Ag2 F5 Fe1 (No. 71) was studied in r2SCAN+U shifted to the HSE06 gap, where its refractive index at long wavelengths equals 1.71, its electronic permittivity equals 2.91, its refractive index at 589 nm equals 1.75, its birefringence at long wavelengths equals 0.067, its birefringence at 589 nm equals 0.077 and its Abbe number equals 21.
Within r2SCAN+U shifted to the HSE06 gap, F6 Ge1 Mn1 (No. 225) is found to have a refractive index at long wavelengths of 1.41, an electronic permittivity of 1.98, a refractive index at 589 nm of 1.41, a Abbe number of 67, an onset of direct absorption at 1 per μm of 5.71 eV and a theoretical onset above band gap of 0.76 eV.
C1 N5 O2 Rb1 (No. 9) was studied in r2SCAN shifted to the HSE06 gap, where its refractive index at long wavelengths equals 1.68, its electronic permittivity equals 2.83, its refractive index at 589 nm equals 1.73, its birefringence at long wavelengths equals 0.222, its birefringence at 589 nm equals 0.236 and its Abbe number equals 21.
K3 O8 Os1 Tl3 (No. 12) was studied in r2SCAN shifted to the HSE06 gap, where its refractive index at long wavelengths equals 2.90, its electronic permittivity equals 8.41, its birefringence at long wavelengths equals 1.541, its birefringence at 589 nm equals 0.904, its onset of direct absorption at 1 per μm equals 1.28 eV and its theoretical onset above band gap equals 0.09 eV.
anti-Ruddlesden-Popper Sr4Sb2O (I4/mmm) was studied in r2SCAN+rVV10 shifted to the HSE06 gap, where its refractive index at long wavelengths equals 2.69, its electronic permittivity equals 7.24, its refractive index at 589 nm equals 3.14, its birefringence at long wavelengths equals 0.081, its birefringence at 589 nm equals 0.102 and its onset of direct absorption at 1 per μm equals 1.70 eV.
Within r2SCAN+rVV10 shifted to the HSE06 gap, C₇H₁₁N₃O₃ (No. 2) is found to have a refractive index at long wavelengths of 1.70, an electronic permittivity of 2.90, a refractive index at 589 nm of 1.75, a birefringence at long wavelengths of 0.327, a birefringence at 589 nm of 0.387 and a Abbe number of 20.
C14H10N4O3 (P-1) was studied in r2SCAN+rVV10 shifted to the HSE06 gap, where its refractive index at long wavelengths equals 2.07, its electronic permittivity equals 4.28, its refractive index at 589 nm equals 2.44, its birefringence at long wavelengths equals 0.966, its birefringence at 589 nm equals 1.594 and its onset of direct absorption at 1 per μm equals 2.36 eV.
Within r2SCAN+rVV10 shifted to the HSE06 gap, C₁₅H₁₃N₃O₂ (No. 2) is found to have a refractive index at long wavelengths of 1.80, an electronic permittivity of 3.24, a refractive index at 589 nm of 1.85, a birefringence at long wavelengths of 0.339, a birefringence at 589 nm of 0.386 and a Abbe number of 20.
Within r2SCAN+rVV10 shifted to the HSE06 gap, Ce1 Cl1 N1 (No. 166) is found to have a refractive index at long wavelengths of 2.52, an electronic permittivity of 6.34, a refractive index at 589 nm of 2.98, a birefringence at long wavelengths of 0.131, a birefringence at 589 nm of 0.201 and an onset of direct absorption at 1 per μm of 2.30 eV.
Within r2SCAN+rVV10 shifted to the HSE06 gap, SrMgSn2Se4 (P2/m) is found to have a refractive index at long wavelengths of 3.17, an electronic permittivity of 10.0, a refractive index at 589 nm of 3.68, a birefringence at long wavelengths of 0.058, a birefringence at 589 nm of 0.227 and an onset of direct absorption at 1 per μm of 1.45 eV.
Br6 Rb2 Ru1 (No. 225) was studied in r2SCAN+rVV10 shifted to the HSE06 gap, where its refractive index at long wavelengths equals 2.30, its electronic permittivity equals 5.27, its refractive index at 589 nm equals 2.08, its onset of direct absorption at 1 per μm equals 1.62 eV, its theoretical onset above band gap equals 0.11 eV and its onset of direct absorption at 10 per μm equals 1.62 eV.
Within r2SCAN shifted to the HSE06 gap, Bi1 S6 Sc2 Tl3 (No. 12) is found to have a refractive index at long wavelengths of 2.98, an electronic permittivity of 8.90, a refractive index at 589 nm of 3.46, a birefringence at long wavelengths of 0.059, a birefringence at 589 nm of 0.055 and an onset of direct absorption at 1 per μm of 2.21 eV.
Ge5Si11 (P1) was studied in r2SCAN shifted to the HSE06 gap, where its refractive index at long wavelengths equals 3.44, its electronic permittivity equals 11.8, its refractive index at 589 nm equals 3.97, its birefringence at long wavelengths equals 0.007, its birefringence at 589 nm equals 0.015 and its onset of direct absorption at 1 per μm equals 2.42 eV.
Within r2SCAN+U shifted to the HSE06 gap, Ag1 O8 S2 Ti1 (No. 12) is found to have a refractive index at long wavelengths of 1.72, an electronic permittivity of 2.97, a refractive index at 589 nm of 1.75, a birefringence at long wavelengths of 0.014, a birefringence at 589 nm of 0.014 and a Abbe number of 39.
Within r2SCAN+rVV10 shifted to the HSE06 gap, Ba4 Hf3 S10 (No. 139) is found to have a refractive index at long wavelengths of 2.61, an electronic permittivity of 6.84, a refractive index at 589 nm of 2.96, a birefringence at long wavelengths of 0.013, a birefringence at 589 nm of 0.041 and an onset of direct absorption at 1 per μm of 2.06 eV.
Within r2SCAN+U shifted to the HSE06 gap, Cr1 F6 Li1 Sn1 (No. 149) is found to have a refractive index at long wavelengths of 1.67, an electronic permittivity of 2.79, a refractive index at 589 nm of 1.70, a birefringence at long wavelengths of 0.012, a birefringence at 589 nm of 0.013 and a Abbe number of 30.
O7 Pb3 Ti2 (No. 139) was studied in r2SCAN shifted to the HSE06 gap, where its refractive index at long wavelengths equals 2.58, its electronic permittivity equals 6.67, its refractive index at 589 nm equals 2.72, its birefringence at long wavelengths equals 0.013, its birefringence at 589 nm equals 0.031 and its Abbe number equals 15.
C₁₀H₁₆ (No. 114) was studied in r2SCAN+rVV10 shifted to the HSE06 gap, where its refractive index at long wavelengths equals 1.65, its electronic permittivity equals 2.74, its refractive index at 589 nm equals 1.67, its birefringence at long wavelengths equals 0.002, its birefringence at 589 nm equals 0.002 and its Abbe number equals 68.
Within r2SCAN+rVV10 shifted to the HSE06 gap, CsCl-type barium monosulfide is found to have a refractive index at long wavelengths of 2.34, an electronic permittivity of 5.45, a refractive index at 589 nm of 2.49, an onset of direct absorption at 1 per μm of 2.52 eV, a theoretical onset above band gap of 0.08 eV and an onset of direct absorption at 10 per μm of 3.71 eV. When BaS (Fm-3m) is measured, the refractive index is 2.16 (at 590 nm). When BaS (rock-salt, Fm-3m) is measured, the electronic permittivity is 4.5.
Within r2SCAN shifted to the HSE06 gap, calcium closo-dodecaborate (CaB₁₂H₁₂) (No. 15) is found to have a refractive index at long wavelengths of 1.83, an electronic permittivity of 3.34, a refractive index at 589 nm of 1.86, a birefringence at long wavelengths of 0.025, a birefringence at 589 nm of 0.027 and a Abbe number of 40.
CaAl2(NH2)8 (Pc) was studied in r2SCAN+rVV10 shifted to the HSE06 gap, where its refractive index at long wavelengths equals 1.61, its electronic permittivity equals 2.59, its refractive index at 589 nm equals 1.63, its birefringence at long wavelengths equals 0.026, its birefringence at 589 nm equals 0.031 and its Abbe number equals 46.
PtTe2S6 (C2/m) was studied in r2SCAN+rVV10 shifted to the HSE06 gap, where its refractive index at long wavelengths equals 3.42, its electronic permittivity equals 11.7, its refractive index at 589 nm equals 4.03, its birefringence at long wavelengths equals 0.664, its birefringence at 589 nm equals 1.083 and its onset of direct absorption at 1 per μm equals 1.40 eV.
Within r2SCAN+rVV10 shifted to the HSE06 gap, C15H13Br4NO4 (P-1) is found to have a refractive index at long wavelengths of 1.85, an electronic permittivity of 3.41, a refractive index at 589 nm of 1.92, a birefringence at long wavelengths of 0.370, a birefringence at 589 nm of 0.469 and a Abbe number of 13.
Mg14 Ni1 O16 V1 (No. 123) was studied in r2SCAN+U shifted to the HSE06 gap, where its refractive index at long wavelengths equals 1.74, its electronic permittivity equals 3.02, its refractive index at 589 nm equals 1.76, its birefringence at long wavelengths equals 0.019, its birefringence at 589 nm equals 0.022 and its Abbe number equals 51.
C₈H₁₃NO₅S (No. 36) was studied in r2SCAN+rVV10 shifted to the HSE06 gap, where its refractive index at long wavelengths equals 1.64, its electronic permittivity equals 2.69, its refractive index at 589 nm equals 1.66, its birefringence at long wavelengths equals 0.096, its birefringence at 589 nm equals 0.105 and its Abbe number equals 47.
Ba2 O5 Sc2 (No. 123) was studied in r2SCAN shifted to the HSE06 gap, where its refractive index at long wavelengths equals 1.97, its electronic permittivity equals 3.90, its refractive index at 589 nm equals 2.02, its birefringence at long wavelengths equals 0.002, its birefringence at 589 nm equals 0.001 and its Abbe number equals 33.
Within r2SCAN shifted to the HSE06 gap, gallium orthoborate (GaBO₃) (No. 62) is found to have a refractive index at long wavelengths of 1.78, an electronic permittivity of 3.17, a refractive index at 589 nm of 1.80, a birefringence at long wavelengths of 0.031, a birefringence at 589 nm of 0.033 and a Abbe number of 68.
C₃H₁₀Cl₅Hg₂N (No. 2) was studied in r2SCAN+rVV10 shifted to the HSE06 gap, where its refractive index at long wavelengths equals 1.76, its electronic permittivity equals 3.09, its refractive index at 589 nm equals 1.79, its birefringence at long wavelengths equals 0.128, its birefringence at 589 nm equals 0.140 and its Abbe number equals 29.
Within r2SCAN+U shifted to the HSE06 gap, Br2 F1 In1 V1 (No. 123) is found to have a refractive index at long wavelengths of 2.22, an electronic permittivity of 4.93, a refractive index at 589 nm of 2.40, a birefringence at long wavelengths of 0.045, a birefringence at 589 nm of 0.053 and an onset of direct absorption at 1 per μm of 2.26 eV.
Within r2SCAN+rVV10 shifted to the HSE06 gap, Cs1 Cu1 S3 (No. 15) is found to have a refractive index at long wavelengths of 2.44, an electronic permittivity of 5.95, a refractive index at 589 nm of 2.79, a birefringence at long wavelengths of 0.536, a birefringence at 589 nm of 0.674 and an onset of direct absorption at 1 per μm of 2.17 eV.
Within r2SCAN+rVV10 shifted to the HSE06 gap, C₁₀H₁₅N₃OS (No. 2) is found to have a refractive index at long wavelengths of 1.73, an electronic permittivity of 3.00, a refractive index at 589 nm of 1.77, a birefringence at long wavelengths of 0.297, a birefringence at 589 nm of 0.339 and a Abbe number of 23.
Within r2SCAN+rVV10 shifted to the HSE06 gap, Cs2 La1 Np1 S4 (No. 164) is found to have a refractive index at long wavelengths of 2.25, an electronic permittivity of 5.05, a refractive index at 589 nm of 2.47, a birefringence at long wavelengths of 0.260, a birefringence at 589 nm of 0.574 and an onset of direct absorption at 1 per μm of 1.56 eV.